Calculated properties

formula & space group & case & functional & Λ_median of heat-carrying phonons [nm] & median phonon group velocity (heat-carrying modes) [km/s] & median phonon lifetime (heat-carrying modes) [ps] \\
\hline
As3 Cs1 Zn4 & P4/mmm & at a temperature of 300 K & r²SCAN & 8.3 & 1.8 & 6.1 \\
Au1 O3 Sb1 & C2/m & at a temperature of 300 K & r²SCAN & 57 & 2.3 & 28 \\
Al7 B1 N8 & Cm & at a temperature of 600 K & r²SCAN & 37 & 6.2 & 5.6 \\
Al2 Be1 N4 Si1 & I-42m & at a temperature of 300 K & r²SCAN & 130 & 6.2 & 19 \\
In1 La3 O6 & Cmc2₁ & at a temperature of 600 K & r²SCAN & 19 & 2.4 & 5.9 \\
Ga2 Mo1 O6 V1 & C2/c & at a temperature of 600 K & r2SCAN+U & 38 & 3.1 & 9.0 \\
calcite-type iron(III) borate & R-3c & at a temperature of 600 K & r2SCAN+U & 15 & 4.4 & 2.9 \\
Be1 Cd4 Te5 & I-4 & at a temperature of 300 K & r2SCAN+rVV10 & 190 & 1.8 & 81 \\